| Compound | Space group | Theory | Remark | Mixing enthalpy with respect to C2/m Sb4SeTe5 and C2/m Bi4SeTe5 [meV/atom] |
|---|---|---|---|---|
| monoclinic Bi2Sb2SeTe5 | C2/m, monoclinic | HSE06+D3(BJ) | doubtful: it includes the strain energy of another functional's geometry | 7.519 |